Simulation summary

r2SCAN+U shifted to the HSE06 gap predicts that Li$_{3}$MoCl$_{6}$ (P-31c, No. 163) has a refractive index at 589 nm (across c) of 1.88 and a refractive index at 589 nm (along c) of 1.90.
DFT-LDA gives Ca$_{2}$Sn$_{2}$SbP (P4mm, No. 99) a density of states within about 0.2 eV of the Fermi level of 0.246 states/eV per atom.